Simulation summary

Task: estimate the r2SCAN meta-GGA result for Be2FeB2 (No. 12).
Answer: calculated density 4.18 g/cm³, energy above the convex hull of competing phases 220 meV/atom and cohesive energy per atom 4.90 eV atom⁻¹

Q: What does Boltzmann equation in r²SCAN give for IrPS (No. 31) (temperature: 300)?
A: The Tr(κL)/3 (r2SCAN, T = 300 K) is 55.5 W m⁻¹ K⁻¹.